formula  space group  theory  result
BaCu2Ge2  #129  DFT-r2SCAN  average Bader volume of Ba 24.5 Å³; average Bader volume of Cu 16.2 Å³; average Bader volume of Ge 21.7 Å³
CoNi6Pd  #123  DFT-r2SCAN  average Bader volume of Co 10.3 Å³; average Bader volume of Ni 10.7 Å³; average Bader volume of Pd 14.6 Å³